Calculated properties

Formula, Space group, Method, Remark, Result
LaGdZn2Sb2O2, P4mm, r2SCAN shifted to the HSE06 gap, -, calculated optical absorption onset relative to E_g 1.05 eV; optical absorption edge at 10 μm⁻¹ (direct transitions only) 2.41 eV; direct optical absorption coefficient α at λ = 589 nm 4.0 per μm; ideal solar conversion efficiency of a 0.5 micron thick PV cell without phonon-assisted absorption 10.3 %
LiZn2GaSe4, I-42m, r2SCAN shifted to the HSE06 gap, -, calculated optical absorption onset relative to E_g 0.07 eV; optical absorption edge at 10 μm⁻¹ (direct transitions only) 3.71 eV; direct optical absorption coefficient α at λ = 589 nm 0.00 per μm; ideal solar conversion efficiency of a 0.5 micron thick PV cell without phonon-assisted absorption 6.8 %
ZrTiMoO6, Pc, r2SCAN+U shifted to the HSE06 gap, -, calculated optical absorption onset relative to E_g 0.41 eV; optical absorption edge at 10 μm⁻¹ (direct transitions only) 2.81 eV; direct optical absorption coefficient α at λ = 589 nm 5.7 per μm; ideal solar conversion efficiency of a 0.5 micron thick PV cell without phonon-assisted absorption 21.1 %
CeCo(PO4)2, C2/m, r2SCAN+U shifted to the HSE06 gap, -, calculated optical absorption onset relative to E_g 0.10 eV; optical absorption edge at 10 μm⁻¹ (direct transitions only) 1.93 eV; direct optical absorption coefficient α at λ = 589 nm 13 per μm; ideal solar conversion efficiency of a 0.5 micron thick PV cell without phonon-assisted absorption 27.7 %
Eu(CO3)F, C2, r2SCAN shifted to the HSE06 gap, -, calculated optical absorption onset relative to E_g 0.00 eV; optical absorption edge at 10 μm⁻¹ (direct transitions only) 2.43 eV; direct optical absorption coefficient α at λ = 589 nm 0.00 per μm; ideal solar conversion efficiency of a 0.5 micron thick PV cell without phonon-assisted absorption 16.8 %
Ag2HgSnS4, I-42m, r2SCAN+rVV10 shifted to the HSE06 gap, -, calculated optical absorption onset relative to E_g 0.01 eV; optical absorption edge at 10 μm⁻¹ (direct transitions only) 2.26 eV; direct optical absorption coefficient α at λ = 589 nm 8.9 per μm; ideal solar conversion efficiency of a 0.5 micron thick PV cell without phonon-assisted absorption 30.2 %
CsRb2BAs2, C2/c, r2SCAN+rVV10 shifted to the HSE06 gap, -, calculated optical absorption onset relative to E_g 0.44 eV; optical absorption edge at 10 μm⁻¹ (direct transitions only) 2.69 eV; direct optical absorption coefficient α at λ = 589 nm 0.00 per μm; ideal solar conversion efficiency of a 0.5 micron thick PV cell without phonon-assisted absorption 8.9 %
PbSnS2, Pmc2_1, r2SCAN shifted to the HSE06 gap with spin–orbit coupling, -, calculated optical absorption onset relative to E_g 0.56 eV; optical absorption edge at 10 μm⁻¹ (direct transitions only) 1.84 eV; direct optical absorption coefficient α at λ = 589 nm 18 per μm; ideal solar conversion efficiency of a 0.5 micron thick PV cell without phonon-assisted absorption 16.4 %
Ba2Sr2La2Cu6O13, Fmm2, r2SCAN shifted to the HSE06 gap, -, calculated optical absorption onset relative to E_g 0.03 eV; optical absorption edge at 10 μm⁻¹ (direct transitions only) 2.85 eV; direct optical absorption coefficient α at λ = 589 nm 0.00 per μm; ideal solar conversion efficiency of a 0.5 micron thick PV cell without phonon-assisted absorption 13.2 %
SrMn3(PO4)3, Imma, r2SCAN+U shifted to the HSE06 gap, -, calculated optical absorption onset relative to E_g 0.00 eV; optical absorption edge at 10 μm⁻¹ (direct transitions only) 2.10 eV; ideal solar conversion efficiency of a 0.5 micron thick PV cell without phonon-assisted absorption 27.8 %
Tl2Ag2UTe4, C2/m, r2SCAN+rVV10 shifted to the HSE06 gap, -, calculated optical absorption onset relative to E_g 0.08 eV; optical absorption edge at 10 μm⁻¹ (direct transitions only) 2.03 eV; direct optical absorption coefficient α at λ = 589 nm 8.5 per μm; ideal solar conversion efficiency of a 0.5 micron thick PV cell without phonon-assisted absorption 30.3 %
Sr3LaMn2Ti2O12, R-3m, r2SCAN+U shifted to the HSE06 gap, -, calculated optical absorption onset relative to E_g 0.04 eV; optical absorption edge at 10 μm⁻¹ (direct transitions only) 1.99 eV; ideal solar conversion efficiency of a 0.5 micron thick PV cell without phonon-assisted absorption 16.3 %
AgIrCl6, C2, r2SCAN+rVV10 shifted to the HSE06 gap, -, calculated optical absorption onset relative to E_g 0.02 eV; optical absorption edge at 10 μm⁻¹ (direct transitions only) 0.95 eV; direct optical absorption coefficient α at λ = 589 nm 21 per μm; ideal solar conversion efficiency of a 0.5 micron thick PV cell without phonon-assisted absorption 29.8 %
Gd4OsBr4, C2/c, r2SCAN+rVV10 shifted to the HSE06 gap, -, calculated optical absorption onset relative to E_g 0.18 eV; optical absorption edge at 10 μm⁻¹ (direct transitions only) 1.64 eV; direct optical absorption coefficient α at λ = 589 nm 23 per μm; ideal solar conversion efficiency of a 0.5 micron thick PV cell without phonon-assisted absorption 22.9 %
Sr4As3, Pbam, r2SCAN+rVV10 shifted to the HSE06 gap, -, calculated optical absorption onset relative to E_g 0.71 eV; optical absorption edge at 10 μm⁻¹ (direct transitions only) 2.51 eV; direct optical absorption coefficient α at λ = 589 nm 1.7 per μm; ideal solar conversion efficiency of a 0.5 micron thick PV cell without phonon-assisted absorption 17.6 %
Li3ErSc2Se6, C2/m, r2SCAN shifted to the HSE06 gap, 4f levels left out, calculated optical absorption onset relative to E_g 0.88 eV; optical absorption edge at 10 μm⁻¹ (direct transitions only) 3.15 eV; direct optical absorption coefficient α at λ = 589 nm 0.00 per μm; ideal solar conversion efficiency of a 0.5 micron thick PV cell without phonon-assisted absorption 3.0 %
LiPr2RuO6, P21/c, r2SCAN shifted to the HSE06 gap, 4f levels left out, calculated optical absorption onset relative to E_g 0.27 eV; optical absorption edge at 10 μm⁻¹ (direct transitions only) 2.99 eV; direct optical absorption coefficient α at λ = 589 nm 0.00 per μm; ideal solar conversion efficiency of a 0.5 micron thick PV cell without phonon-assisted absorption 6.7 %
ordered Zr0.5Ti0.5S2, P2/m, r2SCAN+rVV10 shifted to the HSE06 gap, -, calculated optical absorption onset relative to E_g 0.33 eV; optical absorption edge at 10 μm⁻¹ (direct transitions only) 1.83 eV; direct optical absorption coefficient α at λ = 589 nm 21 per μm; ideal solar conversion efficiency of a 0.5 micron thick PV cell without phonon-assisted absorption 22.1 %
NaCuCl4, P2_1/c, r2SCAN+rVV10 shifted to the HSE06 gap, -, calculated optical absorption onset relative to E_g 0.08 eV; optical absorption edge at 10 μm⁻¹ (direct transitions only) 1.96 eV; ideal solar conversion efficiency of a 0.5 micron thick PV cell without phonon-assisted absorption 24.6 %
Ag2SiS3, P2_1/c, r2SCAN shifted to the HSE06 gap, -, calculated optical absorption onset relative to E_g 0.38 eV; optical absorption edge at 10 μm⁻¹ (direct transitions only) 3.81 eV; direct optical absorption coefficient α at λ = 589 nm 0.00 per μm; ideal solar conversion efficiency of a 0.5 micron thick PV cell without phonon-assisted absorption 5.0 %
K2CoCl2F4, C2/m, r2SCAN+U shifted to the HSE06 gap, -, calculated optical absorption onset relative to E_g 0.12 eV; optical absorption edge at 10 μm⁻¹ (direct transitions only) 2.92 eV; direct optical absorption coefficient α at λ = 589 nm 0.00 per μm; ideal solar conversion efficiency of a 0.5 micron thick PV cell without phonon-assisted absorption 7.0 %
Lu6IrO12, R-3, r2SCAN shifted to the HSE06 gap, -, calculated optical absorption onset relative to E_g 0.07 eV; optical absorption edge at 10 μm⁻¹ (direct transitions only) 2.11 eV; direct optical absorption coefficient α at λ = 589 nm 7.9 per μm; ideal solar conversion efficiency of a 0.5 micron thick PV cell without phonon-assisted absorption 21.3 %
BaZnIrO5, C2/c, r2SCAN shifted to the HSE06 gap, -, calculated optical absorption onset relative to E_g 0.15 eV; optical absorption edge at 10 μm⁻¹ (direct transitions only) 1.95 eV; direct optical absorption coefficient α at λ = 589 nm 17 per μm; ideal solar conversion efficiency of a 0.5 micron thick PV cell without phonon-assisted absorption 25.9 %
BiRuF6, R-3, r2SCAN shifted to the HSE06 gap, -, calculated optical absorption onset relative to E_g 0.46 eV; optical absorption edge at 10 μm⁻¹ (direct transitions only) 4.11 eV; direct optical absorption coefficient α at λ = 589 nm 0.00 per μm; ideal solar conversion efficiency of a 0.5 micron thick PV cell without phonon-assisted absorption 2.3 %